{"formula": "TlAgCoBr4", "sg": "I-4", "xc": "r²SCAN+U+rVV10", "volume of the conventional unit cell [Å³]": 448.1, "number of formula units Z": 2}
{"formula": "YCu4Ga", "sg": "Cmmm", "xc": "r²SCAN", "volume of the conventional unit cell [Å³]": 179.8, "number of formula units Z": 2}
{"formula": "In4Pt2Rh", "sg": "C2/m", "xc": "r²SCAN", "volume of the conventional unit cell (14 atoms) [Å³]": 291.2}
{"formula": "Cs2ZrCl6", "sg": "Fm-3m", "xc": "r²SCAN", "volume of the conventional unit cell [Å³]": 1161, "number of atoms in the cell": 36, "volume per atom [Å³]": 32.24}
{"formula": "thallium lead iodide", "sg": "Cmcm", "xc": "PBE+D3", "remark": "D3 may have made this false", "volume of the conventional unit cell [Å³]": 846.0, "number of atoms in the cell": 20}
{"formula": "Zn16AgTl15Li16S32", "sg": "P1", "xc": "r²SCANh", "volume of the conventional unit cell (80 atoms) [Å³]": 1674}
{"formula": "NbTi3H6", "sg": "R-3m", "xc": "PBE", "volume of the conventional unit cell (hexagonal axes, 30 atoms) [Å³]": 257.7, "volume per atom [Å³]": 8.590}
{"formula": "BaPbZr2O6", "sg": "Amm2", "xc": "r²SCAN", "volume of the conventional unit cell [Å³]": 295.8, "number of formula units Z": 2}
{"formula": "K2PbNpS4", "sg": "P2/m", "xc": "r²SCAN+rVV10", "volume of the conventional unit cell (Z = 1) [Å³]": 217.4}
{"formula": "RuRbP", "sg": "P4/nmm", "xc": "vdW-DF3-opt2", "volume of the conventional unit cell [Å³]": 172.9, "number of formula units Z": 2}
{"formula": "silicon arsenide", "sg": "P6_3/mmc", "xc": "r²SCAN+rVV10", "volume of the conventional unit cell [Å³]": 183.5, "number of atoms in the cell": 8, "volume per atom [Å³]": 22.94}
{"formula": "Y3SiN", "sg": "Cmcm", "xc": "PBEsol", "volume of the conventional unit cell [Å³]": 403.2, "number of formula units Z": 4, "volume per atom [Å³]": 20.16}
{"formula": "Pd2La2O5", "sg": "P4_2/m", "xc": "SCAN+rVV10", "volume of the conventional unit cell [Å³]": 249.8, "number of formula units Z": 2}
{"formula": "ScAu2Sb", "sg": "P4/mmm", "xc": "PBEsol", "volume of the conventional unit cell (Z = 1) [Å³]": 76.83}
{"formula": "CoLaGe2", "sg": "Cmcm", "xc": "r²SCAN", "volume of the conventional unit cell [Å³]": 310.4, "number of formula units Z": 4}
{"formula": "Cs2O", "sg": "I4/m", "xc": "r²SCAN+rVV10", "volume of the conventional unit cell [Å³]": 897.1, "number of formula units Z": 8}
{"formula": "FeIr2", "sg": "Immm", "xc": "r²SCAN", "volume of the conventional unit cell [Å³]": 81.30, "number of formula units Z": 2}
{"formula": "BeTm2B3C2", "sg": "Pmc2_1", "xc": "PBEsol", "volume of the conventional unit cell [Å³]": 166.9, "number of atoms in the cell": 16, "volume per atom [Å³]": 10.43}
{"formula": "indium arsenide", "sg": "P4_2/mnm", "xc": "PBEsol", "volume of the conventional unit cell [Å³]": 238.3, "number of formula units Z": 4, "volume per atom [Å³]": 29.79}
{"formula": "Zr4InSiC2", "sg": "P-6m2", "xc": "r²SCAN-L", "volume of the conventional unit cell [Å³]": 138.6, "number of atoms in the cell": 8, "volume per atom [Å³]": 17.33}
{"formula": "In3Y3Se2S4", "sg": "P1", "xc": "PET-OMAD-S (machine-learned potential)", "volume of the conventional unit cell (Z = 1) [Å³]": 307.2}
{"formula": "ZrGa26As27", "sg": "F-43m", "xc": "r²SCAN", "volume of the conventional unit cell [Å³]": 4972, "number of atoms in the cell": 216}
{"formula": "Sc2Se", "sg": "I4/mmm", "xc": "r²SCAN+SOC", "volume of the conventional unit cell [Å³]": 232.6, "number of atoms in the cell": 12, "volume per atom [Å³]": 19.39}
{"formula": "Cs2MnF4", "sg": "I4/mmm", "xc": "HSE06", "remark": "not the ground state", "volume of the conventional unit cell [Å³]": 282.8, "number of atoms in the cell": 14, "volume per atom [Å³]": 20.20}
{"formula": "MnZnH4", "sg": "Cmmm", "xc": "PBE", "volume of the conventional unit cell (Z = 2) [Å³]": 96.93, "volume per atom [Å³]": 8.077}
{"formula": "Al3Zr2C4", "sg": "P6_3/mmc", "xc": "LDA", "volume of the conventional unit cell (Z = 2) [Å³]": 206.6}
{"formula": "CdHgSeTe", "sg": "R3m", "xc": "GAM", "volume of the conventional unit cell (hexagonal axes) [Å³]": 854.2, "number of formula units Z": 6}
{"formula": "GaCuCa2C6", "sg": "P-6m2", "xc": "r²SCAN", "volume of the conventional unit cell [Å³]": 136.7, "number of formula units Z": 1}
{"formula": "Al2Ga3InAsSb5", "sg": "P1", "xc": "r²SCAN", "volume of the conventional unit cell (Z = 1) [Å³]": 346.7}
{"formula": "BeAgLiSiS4", "sg": "I-4", "xc": "PBE0", "volume of the conventional unit cell (Z = 2) [Å³]": 296.3}
{"formula": "CuNa2LiSe2", "sg": "P-6m2", "xc": "PBEsol", "volume of the conventional unit cell (6 atoms) [Å³]": 118.1, "volume per atom [Å³]": 19.69}
{"formula": "Mg4GeHfO8", "sg": "P3m1", "xc": "SevenNet-0 (machine-learned potential)", "volume of the conventional unit cell (Z = 1) [Å³]": 168.0}